| compound | space group | method | result |
|---|---|---|---|
| F1 Rh1 S1 | P3m1 | r²SCAN+rVV10 and r²SCAN | elastic constant (C11) 195 GPa; elastic constant (C12) 58.2 GPa; elastic constant (C13) 29.1 GPa; elastic constant (C33) 45.2 GPa; elastic constant (C44) 20.5 GPa; elastic constant (C14) -13.2 GPa |
| LaSb3S6 | P21/m | r²SCAN+rVV10 | elastic constant (C46) 6.4 GPa |